## monoclinic Y$_{6}$Si$_{2}$PSe$_{3}$ (C2/m)
DFT (r2SCAN) results
convex hull distance ΔE$_{hull}$: 3 meV per atom
cohesive energy: 5.46 eV atom⁻¹
D(E$_{F}$): 0.18 per eV per atom
γ$_{band}$: 5.0 mJ/(mol K²)
ρ$_{calc}$: 4.86 g/cc

## monoclinic Sr$_{8}$Ca$_{15}$ZnSb$_{16}$ (Cm)
r2SCAN, harmonic, at constant volume results
harmonic vibrational heat capacity at 298 K calculated with r2SCAN: 964 J/(mol K)

## rhombohedral Y$_{8}$NiTe$_{4}$Se$_{3}$ (R-3m)
r2SCAN+rVV10 results
convex hull distance ΔE$_{hull}$: 15 meV per atom
cohesive energy: 5.24 eV atom⁻¹
D(E$_{F}$): 0.35 per eV per atom
γ$_{band}$: 13.1 mJ/(mol K²)
ρ$_{calc}$: 5.96 g/cc
SOC-corrected formation energy: -1.628 eV atom⁻¹

## orthorhombic Y$_{2}$FeSn$_{6}$ (Cmmm)
DFT (r2SCAN) results
convex hull distance ΔE$_{hull}$: 47 meV per atom
cohesive energy: 3.99 eV atom⁻¹
D(E$_{F}$): 0.39 per eV per atom
γ$_{band}$: 8.19 mJ/(mol K²)
ρ$_{calc}$: 7.03 g/cc
SOC-corrected formation energy: -0.380 eV atom⁻¹

## orthorhombic HfV$_{4}$B$_{2}$ (Cmmm)
DFT (r2SCAN) results
convex hull distance ΔE$_{hull}$: 81 meV per atom
cohesive energy: 5.84 eV atom⁻¹
D(E$_{F}$): 0.50 per eV per atom
γ$_{band}$: 8.26 mJ/(mol K²)
ρ$_{calc}$: 8.00 g/cc
SOC-corrected formation energy: -0.488 eV atom⁻¹

## alpha-trizinc bis(orthophosphate) (Zn3(PO4)2)
DFT (r2SCAN) results
constant-volume heat capacity at 50 K: 46 J/(mol K)
constant-volume heat capacity at 100 K: 101 J/(mol K)
constant-volume heat capacity at 200 K: 173 J/(mol K)
constant-volume heat capacity at 298 K: 218 J/(mol K)
constant-volume heat capacity at 600 K: 283 J/(mol K)
constant-volume heat capacity at 1000 K: 307 J/(mol K)
expt.: Zn3(PO4)2 (phase not stated): heat capacity = 234.1 J/(mol K) (298 K)

## cubic Fe$_{7}$Zn (Fm-3m)
DFT (r2SCAN) results
convex hull distance ΔE$_{hull}$: 65 meV per atom
cohesive energy: 4.21 eV atom⁻¹
D(E$_{F}$): 0.54 per eV per atom
γ$_{band}$: 10.24 mJ/(mol K²)
ρ$_{calc}$: 7.79 g/cc

## Ba3Cu2Zn2As4 (P-3m1)
r2SCAN+rVV10 results
constant-volume heat capacity at 50 K: 116 J/(mol K)
constant-volume heat capacity at 100 K: 209 J/(mol K)
constant-volume heat capacity at 200 K: 255 J/(mol K)
constant-volume heat capacity at 298 K: 265 J/(mol K)
constant-volume heat capacity at 600 K: 272 J/(mol K)
constant-volume heat capacity at 1000 K: 274 J/(mol K)

## orthorhombic Ca$_{2}$RhIrGa (Imm2)
DFT (r2SCAN) results
convex hull distance ΔE$_{hull}$: 4 meV per atom
cohesive energy: 4.56 eV atom⁻¹
D(E$_{F}$): 0.35 per eV per atom
γ$_{band}$: 4.10 mJ/(mol K²)
ρ$_{calc}$: 7.27 g/cc
SOC-corrected formation energy: -0.632 eV atom⁻¹

## (10-11) rhombohedral Co$_{2}$PdNi$_{2}$ surface (R-3m), d$_{slab}$ = 4.4 Å
PBEsol+DMFT results
electronic specific heat coefficient: 104.25 mJ/(mol K²)

## tetragonal ordered Mg$_{0.25}$Zn$_{0.75}$Cu (P4/mmm)
DFT (r2SCAN) results
convex hull distance ΔE$_{hull}$: 42 meV per atom
cohesive energy: 2.81 eV atom⁻¹
D(E$_{F}$): 0.25 per eV per atom
γ$_{band}$: 1.16 mJ/(mol K²)
ρ$_{calc}$: 7.57 g/cc

## tetragonal NaLi$_{2}$HfF$_{8}$ (I-4)
DFT (r2SCAN) results
convex hull distance ΔE$_{hull}$: 58 meV per atom
cohesive energy: 4.71 eV atom⁻¹
D(E$_{F}$): 0.64 per eV per atom
γ$_{band}$: 18.1 mJ/(mol K²)
ρ$_{calc}$: 4.45 g/cc
SOC-corrected formation energy: -3.241 eV atom⁻¹

## amorphous Ta$_{19.1}$La$_{13.3}$O$_{67.6}$
r2SCAN+rVV10 results
remark: a learned potential made the glass
vibrational entropy at 300 K: 2.68 k_B per atom
zero-point vibrational energy (ZPVE): 64.9 meV per atom

## Ba6H8S (R-3)
DFT (r2SCAN) results
convex hull distance ΔE$_{hull}$: 38 meV per atom
cohesive energy: 3.05 eV atom⁻¹
D(E$_{F}$): 0.11 per eV per atom
γ$_{band}$: 3.9 mJ/(mol K²)
ρ$_{calc}$: 3.98 g/cc

## (100) orthorhombic VNbO$_{4}$ surface (Cmm2), d$_{slab}$ = 6.6 Å
PBEsol+DMFT results
electronic specific heat coefficient: 42.678 mJ/(mol K²)

## tetragonal CaLa$_{5}$S$_{8}$ (I-4)
DFT (r2SCAN) results
convex hull distance ΔE$_{hull}$: 21 meV per atom
cohesive energy: 5.72 eV atom⁻¹
D(E$_{F}$): 0.53 per eV per atom
γ$_{band}$: 17.6 mJ/(mol K²)
ρ$_{calc}$: 4.94 g/cc

## orthorhombic ordered Mg$_{0.5}$Zn$_{0.5}$Se (Pmn2$_{1}$)
r2SCAN+rVV10 results
constant-volume heat capacity at 50 K: 15.4 J/(mol K)
constant-volume heat capacity at 100 K: 30.4 J/(mol K)
constant-volume heat capacity at 200 K: 42.8 J/(mol K)
constant-volume heat capacity at 298 K: 46.4 J/(mol K)
constant-volume heat capacity at 600 K: 49.0 J/(mol K)
constant-volume heat capacity at 1000 K: 49.6 J/(mol K)

## orthorhombic LaFe$_{2}$Co$_{2}$B (Cmm2)
DFT (r2SCAN) results
convex hull distance ΔE$_{hull}$: 175 meV per atom
cohesive energy: 4.92 eV atom⁻¹
D(E$_{F}$): 0.46 per eV per atom
γ$_{band}$: 6.48 mJ/(mol K²)
ρ$_{calc}$: 7.70 g/cc

## trigonal ScNiPtGa (P-3m1)
DFT (r2SCAN) results
convex hull distance ΔE$_{hull}$: 47 meV per atom
cohesive energy: 5.14 eV atom⁻¹
D(E$_{F}$): 0.58 per eV per atom
γ$_{band}$: 5.44 mJ/(mol K²)
ρ$_{calc}$: 9.73 g/cc
SOC-corrected formation energy: -0.830 eV atom⁻¹

## monoclinic Cr$_{2}$Rh$_{8}$Zn (C2/m)
DFT (r2SCAN) results
convex hull distance ΔE$_{hull}$: 61 meV per atom
cohesive energy: 4.86 eV atom⁻¹
D(E$_{F}$): 0.94 per eV per atom
γ$_{band}$: 24.3 mJ/(mol K²)
ρ$_{calc}$: 11.03 g/cc

## tetragonal Ca$_{2}$Ir$_{3}$AlSi$_{4}$ (P-4m2)
DFT (r2SCAN) results
convex hull distance ΔE$_{hull}$: 79 meV per atom
cohesive energy: 5.58 eV atom⁻¹
D(E$_{F}$): 0.49 per eV per atom
γ$_{band}$: 11.6 mJ/(mol K²)
ρ$_{calc}$: 7.79 g/cc
SOC-corrected formation energy: -0.796 eV atom⁻¹

## cubic perovskite rubidium nickel fluoride (RbNiF3)
r2SCAN+U results
constant-volume heat capacity at 50 K: 22.0 J/(mol K)
constant-volume heat capacity at 100 K: 60.5 J/(mol K)
constant-volume heat capacity at 200 K: 98.5 J/(mol K)
constant-volume heat capacity at 298 K: 111.0 J/(mol K)
constant-volume heat capacity at 600 K: 121.0 J/(mol K)
constant-volume heat capacity at 1000 K: 123.5 J/(mol K)

## rhombohedral Ni$_{2}$Se$_{3}$ (R-3m), fixed Pd$_{2}$Se$_{3}$ cell
PBEsol+DMFT results
electronic specific heat coefficient: 9.910 mJ/(mol K²)

## orthorhombic GdRuGe (Pnma)
DFT (r2SCAN) results
convex hull distance ΔE$_{hull}$: 18 meV per atom
cohesive energy: 5.44 eV atom⁻¹
D(E$_{F}$): 0.60 per eV per atom
γ$_{band}$: 4.23 mJ/(mol K²)
ρ$_{calc}$: 9.67 g/cc